Calculated properties

Q: What does HSE06 give for B2SbAs (P3m1)?
A: The cell volume V is 62.82 Å³, the number of atoms in the cell is 4 and the volume per atom is 15.71 Å³.

Q: What does rMS-RPBEl give for InAl$_3$As$_2$P$_2$ (P3m1)?
A: The cell volume V is 187.7 Å³, the number of atoms in the cell is 8 and the volume per atom is 23.46 Å³.

Q: What does rev-vdW-DF2 give for Ta2Nb2SeS11 (Pm)?
A: The cell volume V is 301.2 Å³ and the number of formula units Z is 1.

Q: What does r2SCAN give for Ca$_3$Pd$_8$Bi (R3m)?
A: The cell volume V (hexagonal axes) is 678.2 Å³ and the number of formula units Z is 3.

Task: estimate the PBEsol result for TiNb (Pm$\bar{3}$m).
Answer: cell volume V 33.48 Å³ and number of formula units Z 1

Task: estimate the HSE12s result for Ti$_2$V$_2$Mn (I4/mmm).
Answer: cell volume V 141.0 Å³ and number of atoms in the cell 10

Task: estimate the r²SCAN+rVV10 result for Rb2NaLaBr6 (P21/c).
Answer: cell volume V (20 atoms) 708.6 Å³

Q: What does r2SCAN give for Zn6Te5O (I222)?
A: The cell volume V is 553.4 Å³ and the number of atoms in the cell is 24.

Q: What does r²SCAN+rVV10 give for B$_6$Sb (R$\bar{3}$m)?
A: The cell volume V (hexagonal axes) is 431.8 Å³ and the number of atoms in the cell is 42.

Q: What does r2SCAN give for C$_4$H$_{12}$Cl$_2$CoN$_{20}$ (P4nc)?
A: The cell volume V (Z = 2) is 783.2 Å³.

Q: What does r2SCAN give for Sr$_2$Au$_{12}$Zn$_5$ (R$\bar{3}$m)?
A: The cell volume V (hexagonal axes, 57 atoms) is 1077 Å³.

Q: What does r2SCAN give for TaPO$_5$ (P$\bar{4}$m2)?
A: The cell volume V is 392.6 Å³, the number of atoms in the cell is 28 and the volume per atom is 14.02 Å³.